Task: estimate the r²SCAN result for Sr6Pd5 in Immm.
Answer: interband contribution to ε2 at 3 eV 5.8 and interband contribution to ε2 at 5 eV 3.3

Task: estimate the r²SCAN result for MnAuAl2 in P4/mmm.
Answer: interband contribution to ε2 at 3 eV 11 and interband contribution to ε2 at 5 eV 9.6